First-principles data

r2SCAN + spin-orbit coupling run on rock-salt PrN, electrons in the conduction band (remark: The undoped crystal's own electrons and holes change the coefficient by 10 μV/K or more up to 10¹⁹ per cm³ at 300 K, up to 10¹⁹ at 600 K and up to 10²⁰ at 900 K, and the second set's often at heavier doping and lower temperature too. Those values hang on the gap, and on giving electrons and holes the same relaxation time. r2SCAN usually makes a gap too narrow. In the DFT code and without spin-orbit coupling, HSE06 gives these bands a gap of 0.54 eV) finished: Seebeck coefficient at 600 K (doping 1e+18 per cm³) = -47 μV/K, Seebeck coefficient at 600 K (doping 1e+19 per cm³) = -77 μV/K, Seebeck coefficient at 600 K (doping 1e+20 per cm³) = -107 μV/K
PET-OMat-S (machine-learned potential) run on FeNi2Te4 (C2/m) finished: shear modulus (Hill average) = 38.06 GPa, Young's modulus (Hill average) = 94.74 GPa, Poisson's ratio (Hill average) = 0.245, longitudinal speed of sound in a polycrystal = 3.739 km/s, transverse speed of sound in a polycrystal = 2.174 km/s, elastic Debye temperature = 263.9 K
r2SCAN+U run on trirutile CoTa2O6 finished: net moment = 0.00 μB per atom
r²SCAN run on rhombohedral LaGaO3 (R-3c), uniaxial [1-100] strain of +3.6% finished: static permittivity = 32.9 [measured: unstrained LaGaO3 (perovskite, Pnma): static permittivity = 25 (298 K)]
r2SCAN+rVV10 run on (Br3)(AsF6) (P-1) finished: electron mass (at 21° from [11−1]) = 3.8 m_e, electron mass (at 18° from [101]) = 5.2 m_e, electron mass (at 21° from [1−10]) = 32 m_e
HSE run on ordered Ba0.5Sr0.5Te (R-3m) finished: computed band gap = 2.37 eV
HSE06 + spin-orbit coupling run on SrPtGe3 (I4mm), holes finished: Seebeck coefficient at 300 K (doping 1e+18 per cm³) = -2 μV/K, Seebeck coefficient at 300 K (doping 1e+19 per cm³) = -2 μV/K, Seebeck coefficient at 300 K (doping 1e+20 per cm³) = -2 μV/K, Seebeck coefficient at 300 K (doping 1e+21 per cm³) = -2 μV/K
r²SCAN run on PbSn (R-3m), uniaxial [1-100] strain of -1% finished: lowest optical phonon at the zone centre (negative if imaginary) = 20.42 cm⁻¹
r2SCAN + spin-orbit coupling run on VCoNiGa (I-4m2) finished: orbital moments (spins along c, Co) = 0.034 μB, orbital moments (spins along c, Ni) = 0.023 μB, orbital moments (spins along a, Co) = 0.034 μB, orbital moments (spins along a, Ni) = 0.023 μB
r²SCAN run on Ac3Ga5SnO14 (P321) finished: energy of formation = -2.66 eV per atom
r²SCAN run on La4IrGe3 (Pmm2) finished: states at Fermi level with spin-orbit coupling = 0.77 per eV per atom
r²SCAN run on LiAu2Zn2 (C2/m) finished: unscreened plasma energy of free electrons = 7.73 eV, least unscreened plasma energy over polarisations = 7.21 eV, lowest plasmon = 9.52 eV, plasmonic quality −ε1/ε2 at 633 nm = 1.2, sunlight absorbed by an opaque piece = 23 %, daylight through a 10 nm film = 27 %